DFT results

With r²SCAN+rVV10 with HSE06 band edges, we obtain for monolayer PbI2 on Mg(0001) (remark: this method failed a lab check: a barrier's change between two contacts, against spectra) a hole barrier of 2.86 eV.
With r²SCAN with HSE06 band edges, we obtain for Zr<sub>3</sub>Be/a-SiO<sub>2</sub> (remark: a learned potential made the glass; doubtful) a hole barrier of 5.667 eV.
With r²SCAN with HSE06 band edges, we obtain for crystalline Ir3Cr on amorphous HfO2 (remark: a learned potential made the glass; doubtful) a hole barrier of 3.089 eV.
Calculations on Fe<sub>3</sub>Zr/a-ZrO<sub>2</sub> with r²SCAN with HSE06 band edges (remark: a learned potential made the glass; doubtful) yield a hole barrier of 4.123 eV.
With r²SCAN with HSE06 band edges, we obtain for the MgLa–InP (110) interface (remark: this method failed its lab check) a hole barrier of 1.14 eV.
With r²SCAN+rVV10 with HSE06 band edges, we obtain for the I4<sub>1</sub>md TaAs (103)/I-43d Bi<sub>4</sub>Ge<sub>3</sub>O<sub>12</sub> (110) interface (remark: this method failed a lab check: a barrier's change between two metals on one substrate) a hole barrier of 2.84 eV.
With r²SCAN with HSE06 band edges, we obtain for MoRu/a-HfO<sub>2</sub> (remark: a learned potential made the glass; doubtful) a hole barrier of 3.805 eV.
Calculations on crystalline Ir3Be on amorphous Al2O3 with r²SCAN with HSE06 band edges (remark: a learned potential made the glass; doubtful) yield a hole barrier of 3.667 eV.
Calculations on crystalline MoWC<sub>2</sub>/a-ZrO<sub>2</sub>, with 4.5 interfacial O atoms per nm² with r²SCAN with HSE06 band edges (remark: a learned potential made the glass; doubtful) yield a hole barrier of 3.723 eV.